DFT results

compound & method & remark & electronic contribution to the dielectric constant & static relative permittivity \\
\hline
amorphous Ge30P10S40Se20 & r²SCAN+rVV10 & a learned potential made the glass & 6.27 & 9.14 \\
amorphous Al32La31Si25Zr12 oxide & r²SCAN+rVV10 & a learned potential made the glass & 3.32 & 14.2 \\
amorphous Hf48Si35Al17 oxide & r²SCAN+rVV10 & a learned potential made the glass & 3.31 & 10.5 \\
amorphous B$_{0.5}$Mg$_{0.4}$Si$_{0.1}$O$_{1.35}$ & r²SCAN+rVV10 & a learned potential made the glass & 2.46 & 6.48 \\
amorphous Ti78Hf22 oxide & r²SCAN+rVV10 & a learned potential made the glass & 5.38 & 29.1 \\
amorphous Zr50La30Hf20 oxide & r²SCAN+rVV10 & a learned potential made the glass & 4.49 & 25.9 \\
amorphous Ti$_{0.72}$Nb$_{0.28}$O$_{2.14}$ & r²SCAN+rVV10 & a learned potential made the glass & 5.31 & 28.0 \\
amorphous In64Sn24Ga12 oxide & r²SCAN+rVV10 & a learned potential made the glass & 4.37 & 15.9 \\
amorphous Ge$_{0.23}$Sb$_{0.18}$Se$_{0.59}$ & r²SCAN+rVV10 & a learned potential made the glass & 9.38 & 20.2 \\
amorphous Hf$_{0.47}$Si$_{0.31}$Zr$_{0.13}$Mg$_{0.09}$O$_{1.91}$ & r²SCAN+rVV10 & a learned potential made the glass & 3.64 & 14.7 \\
amorphous SiAlO$_{x}$N$_{y}$ (Si:Al = 84:16, O:N = 41:59) & r²SCAN+rVV10 & a learned potential made the glass & 3.38 & 7.29 \\
melt-quenched amorphous 36.1B2O3·63.9SiO2 & r²SCAN+rVV10 & a learned potential made the glass & 2.13 & 3.55 \\
amorphous Ge$_{0.75}$Nb$_{0.18}$Bi$_{0.07}$O$_{2.055}$ & r²SCAN+rVV10 & a learned potential made the glass; the cells have voids & 3.02 & 7.90 \\